Formula & Space group & Theory & Result \\
\hline
GaAlAs$_2$ & Cm & GFN1-xTB (tight binding) & conventional cell volume 730.1 Å³; number of atoms in the cell 32 \\
Al$_7$InN$_8$ & P$\bar{3}$m1 & r2SCAN & conventional cell volume 144.4 Å³; number of atoms in the cell 16 \\
LaTaO2S2 & R-3m & SevenNet-l3i5 (machine-learned potential) & conventional cell volume (hexagonal axes) 322.1 Å³; number of formula units Z 3 \\
SnCd3SeTe3 & Amm2 & r2SCAN & conventional cell volume 525.9 Å³; number of formula units Z 2; volume per atom 32.87 Å³ \\
PtRh$_2$Se$_5$ & P$\bar{1}$ & r2SCAN+rVV10 & conventional cell volume (Z = 2) 316.2 Å³ \\
FeZnSSe & Cm & PBE & conventional cell volume (Z = 2) 168.6 Å³ \\
FrScS2 & I-42d & r2SCAN & conventional cell volume (16 atoms) 557.0 Å³ \\
Rb$_2$CuVS$_4$ & Fddd & PBE & conventional cell volume (64 atoms) 1789 Å³ \\
wurtzite CdTe & P63mc & Stillinger-Weber (force field) & conventional cell volume (4 atoms) 135.9 Å³; volume per atom 33.97 Å³ \\
InNbO$_2$ & P$\bar{6}$m2 & r2SCAN+rVV10 & conventional cell volume 53.72 Å³; number of atoms in the cell 4 \\
C$_{17}$H$_9$Cl$_2$NO$_3$Pb & P$\bar{1}$ & r2SCAN+rVV10 & conventional cell volume (Z = 2) 740.5 Å³; volume per atom 11.22 Å³ \\
ScHfCu$_2$ & Pm & PBE & conventional cell volume (Z = 1) 69.51 Å³ \\
Eu$_2$NF$_2$ & P$\bar{3}$m1 & r2SCAN & conventional cell volume (5 atoms) 78.85 Å³ \\
MnSeO$_3$ & Cc & r2SCAN+U & conventional cell volume 305.4 Å³; number of formula units Z 4 \\
HfVMo$_2$ & P2/m & PBE & conventional cell volume (Z = 1) 65.85 Å³ \\
Zr$_3$SiO$_8$ & P$\bar{4}$3m & PBEsol & conventional cell volume 125.8 Å³; number of formula units Z 1 \\
MgZr$_4$InC$_2$ & P$\bar{6}$m2 & r2SCAN+rVV10 & conventional cell volume (Z = 1) 149.2 Å³ \\
SiO$_2$ & P1 & PBEsol & conventional cell volume 207.1 Å³; number of formula units Z 4; volume per atom 17.26 Å³ \\
Ga$_2$Se$_2$Te & I4$_1$md & HSE06 & conventional cell volume (20 atoms) 588.0 Å³ \\
V$_3$SnC$_2$ & P6$_3$/mmc & r2SCAN & conventional cell volume 141.9 Å³; number of formula units Z 2 \\
SnBi$_2$Te$_4$ & I$\bar{4}$m2 & PET-OMAD-S (machine-learned potential) & conventional cell volume (Z = 2) 474.9 Å³; volume per atom 33.92 Å³ \\
La$_2$ZnCu$_3$ & Pmm2 & PET-OMat-S (machine-learned potential) & conventional cell volume 127.3 Å³; number of atoms in the cell 6 \\
cotunnite-type CaH2 & Pnma & MACE-MPA-0 (machine-learned potential) & conventional cell volume 144.2 Å³; number of formula units Z 4 \\
K2IrTa2O9 & P-3m1 & r2SCAN & conventional cell volume (Z = 1) 181.2 Å³ \\
WTe3O12 & Pmm2 & rVV10 & conventional cell volume (16 atoms) 197.6 Å³ \\
NaZrPO$_5$ & C2/c & PBEsol & conventional cell volume (32 atoms) 410.3 Å³ \\
HfTiO$_4$ & P2$_1$2$_1$2 & r2SCANh & conventional cell volume (12 atoms) 133.9 Å³; volume per atom 11.16 Å³ \\
Hf$_5$ZrRu$_6$ & Cmmm & r2SCAN & conventional cell volume 406.2 Å³; number of formula units Z 2 \\
A15 V$_3$Ge & Pm$\bar{3}$n & SCAN+rVV10 & conventional cell volume 104.7 Å³; number of atoms in the cell 8 \\
Ti$_3$Cu$_4$Ga$_2$ & P$\bar{6}$2m & r2SCAN & conventional cell volume 126.9 Å³; number of formula units Z 1 \\
ZnPb$_3$Se$_4$ & Pm$\bar{3}$m & PBEsol & conventional cell volume (Z = 1) 210.0 Å³; volume per atom 26.26 Å³ \\
MgPd$_2$Sb & Fm$\bar{3}$m & r2SCAN & conventional cell volume (Z = 4) 273.4 Å³ \\